Calculated properties

Cs2RbBiF6 in R3 | r2SCAN meta-GGA | unit-cell volume (hexagonal axes): 734.1 Å³ | number of formula units Z: 3
CoFe in R-3m | MACE-MPA-0 (machine-learned potential) | unit-cell volume (hexagonal axes, 6 atoms): 69.49 Å³
HfAu9 in C2/m | r2SCAN meta-GGA | unit-cell volume (Z = 2): 355.0 Å³ | volume per atom: 17.75 Å³
Ta2O5 in Pmmn | r2SCAN meta-GGA | unit-cell volume: 193.4 Å³ | number of formula units Z: 2
CaTaNbO4 in Pmc21 | r2SCAN meta-GGA | unit-cell volume: 175.8 Å³ | number of atoms in the cell: 14
HfPt3S8 in C2/m | rVV10 | unit-cell volume (Z = 2): 494.5 Å³ | volume per atom: 20.60 Å³
AgBaOH in P4/nmm | SevenNet-l3i5 (machine-learned potential) (remark: doubtful: it relaxed to a cell whose proportions differ from the given one's by over 8%) | unit-cell volume: 137.5 Å³ | number of formula units Z: 2
CsLaCl4 in R-3m | SevenNet-l3i5 (machine-learned potential) | unit-cell volume (hexagonal axes): 627.7 Å³ | number of atoms in the cell: 18 | volume per atom: 34.87 Å³
IrZn in Pm-3m | r2SCAN meta-GGA | unit-cell volume: 27.06 Å³ | number of atoms in the cell: 2
PbGeAs2O8 in C2/m | SevenNet-l3i5 (machine-learned potential) | unit-cell volume: 336.9 Å³ | number of formula units Z: 2
PbGa2Te4 in I-4 | r²SCAN+rVV10 | unit-cell volume (14 atoms): 465.8 Å³
ordered AlSb0.6As0.4 in Cm | BEEF-vdW | unit-cell volume: 552.7 Å³ | number of atoms in the cell: 20
Nb5Cr in Cmmm | DFT (PBEsol) | unit-cell volume (12 atoms): 198.0 Å³
Gd2S3 in P42/nmc | DFT (PBE) | unit-cell volume (10 atoms): 231.6 Å³
Nb2W in C2/m | DFT (PBEsol) | unit-cell volume (Z = 2): 100.7 Å³
WFeSi in Cmcm | r2SCAN meta-GGA | unit-cell volume: 295.0 Å³ | number of formula units Z: 8